Task: estimate the r²SCAN result for AgCuHgSiS4 [I-4].
Answer: unit cell volume 331.2 Å³ and number of formula units Z 2